Calculations on the (011) surface of BaAg2Te2 (Pnma) with r2SCAN meta-GGA yield a γ_surf of 0.42 J/m^2.
Calculations on orthorhombic Lu₂CaO₄ (001) (Pnma) (terminated by O over O and Ca) with r2SCAN meta-GGA yield a γ_surf of 1.07 J/m^2.
With r2SCAN meta-GGA, we obtain for orthorhombic Al₃Hf₂ (120) (Fdd2) a γ_surf of 1.89 J/m^2.
With r2SCAN meta-GGA, we obtain for the (10-2) surface of Mo3Al4Si2 (C2) a γ_surf of 2.09 J/m^2.
With r2SCAN meta-GGA, we obtain for tetragonal AgPt₄Mn (001) (P4/mmm) a γ_surf of 1.36 J/m^2.
With r2SCAN meta-GGA, we obtain for the (10-12) surface of GaZr4N3 (P63/mmc) a γ_surf of 2.06 J/m^2.
With r2SCAN meta-GGA, we obtain for B19′ TiNi (001) (4.6 Å slab) a γ_surf of 1.88 J/m^2.
Calculations on monoclinic Al₃Co₇ (100) (C2/m) with r2SCAN meta-GGA yield a γ_surf of 2.42 J/m^2.